Simulation summary

We ran r2SCAN meta-GGA on Zr4PdZn3 (P4/mmm) and found that its ε2^inter(3 eV) is 12 and its ε2^inter(5 eV) is 7.6.

We ran r2SCAN meta-GGA on tetragonal Fe2Co5Ir intermetallic (#139) and found that its ε2^inter(3 eV) is 21 and its ε2^inter(5 eV) is 5.4.